Calculated properties

* Bi2MoO6 (Cmce): r²SCAN cell volume 481.3 Å³, number of atoms in the cell 36
* Ag2KS4V (Ama2): r²SCAN+rVV10 cell volume 791.7 Å³, number of formula units Z 4
* Ba5Bi2O2 (C2/m): r²SCAN+rVV10 cell volume (18 atoms) 615.6 Å³
* Cu4IrTa (F-43m): TM cell volume 299.3 Å³, number of formula units Z 4
* CdMgS2 (Pmmn): LDA cell volume 145.3 Å³, number of formula units Z 2, volume per atom 18.16 Å³
* MnScSi (P-62m): r²SCAN cell volume 148.1 Å³, number of atoms in the cell 9, volume per atom 16.46 Å³
* RuCo2Al3 (P4/mmm): PBEsol cell volume 71.77 Å³, number of formula units Z 1, volume per atom 11.96 Å³
* CaGeS2 (R-3m): SevenNet-0 (machine-learned potential) cell volume (hexagonal axes) 261.6 Å³, number of atoms in the cell 12
* Cd3MgSSeTe2 (Pm): PET-OMat-S (machine-learned potential) cell volume 251.3 Å³, number of formula units Z 1
* Li3Se4V (P-43m): r²SCAN cell volume (8 atoms) 233.5 Å³, volume per atom 29.19 Å³
* D022 Al3Ti: MACE-MPA-0 (machine-learned potential) cell volume 124.6 Å³, number of atoms in the cell 8, volume per atom 15.57 Å³
* CaMnP2Zn (P3m1): r²SCAN cell volume 96.25 Å³, number of formula units Z 1
* Cs2F5Ni (P4/mmm): r²SCAN+U cell volume (Z = 1) 167.0 Å³
* C2Ge2Si3Zr (Amm2): r²SCAN cell volume 263.9 Å³, number of atoms in the cell 16
* Hf2V (P-6m2): SevenNet-0 (machine-learned potential) cell volume 58.61 Å³, number of atoms in the cell 3
* Cs2BiCl4F (P4/mmm): r²SCAN+rVV10 cell volume 275.4 Å³, number of formula units Z 1, volume per atom 34.43 Å³
* La3N6Pa2Th (C2/m): r²SCAN cell volume 409.2 Å³, number of formula units Z 2
* hexagonal diamond Si (P63/mmc): PBE cell volume (4 atoms) 81.57 Å³
* Cd2Hg3O4 (C2/m): r²SCAN cell volume (18 atoms) 300.8 Å³
* AsGeLa2 (Cmcm): r²SCAN+rVV10 cell volume 455.2 Å³, number of formula units Z 4, volume per atom 28.45 Å³
* Co4NiTi (F-43m): MACE-MPA-0 (machine-learned potential) cell volume 287.8 Å³, number of atoms in the cell 24
* ScInS2 (R3m): r²SCAN cell volume (hexagonal axes) 272.5 Å³, number of formula units Z 3
* Hf2NbS8Ta (P3m1): r²SCAN+rVV10 cell volume 250.7 Å³, number of formula units Z 1, volume per atom 20.89 Å³
* PtIrGe2 (Pmc21): LDA cell volume 123.2 Å³, number of atoms in the cell 8